Calculated properties

Boltzmann equation in r2SCAN+rVV10, with As's mass set to 31 run on Ba4PdAs2 (space group I-42d), temperature: 300, mass of: As, mass: 31.0 finished: directionally averaged κL at 300 K from the r2SCAN phonon BTE with one element's mass altered = 1.23 W/m·K, lattice thermal conductivity along the most conductive direction at 300 K (BTE, r2SCAN, atomic mass of one element changed) = 1.37 W/m·K, κ_lat along the lowest-conductivity axis (T = 300 K, BTE, r²SCAN, mass of one atomic species changed) = 1.16 W/m·K, ratio of κph along the most conductive direction to that along the least conductive at 300 K with one element assigned a different mass (Boltzmann transport, r²SCAN meta-GGA) = 1.19, κ_lat (avg., isotopically pure, 300 K, r2SCAN-BTE, mass of one element modified) = 1.23 W/m·K, mean phonon Γ/ω at 300 K (r2SCAN BTE, atomic mass of one species altered) = 2.36 %
DFT-r2SCAN run on MnNi2Al3 (space group P4/mmm), (100)-oriented surface, outermost layer half a layer of MnNi2, subsurface 3 Al finished: μ_loc (topmost Mn atoms) = 3.92 Bohr magnetons
r2SCAN+rVV10 run on Cs4KPu3Cl12 (space group Im-3m) finished: abs(m_spin) on Pu (SOC) = 4.99 Bohr magnetons, total spin magnetic moment with spin-orbit coupling = 16.59 μB per formula unit
r2SCAN with HSE06 band edges run on YCuOSe (space group P4/nmm), oxygen vacancy, under the most favorable growth conditions for the defect (remark: further charges may be stable) finished: defect formation energy of the +2 charge state for EF at the valence band edge = 0.36 eV, defect formation energy of the +1 charge state for EF at the valence band edge = 1.32 eV, defect formation energy of the 0 charge state for EF at the valence band edge = 3.03 eV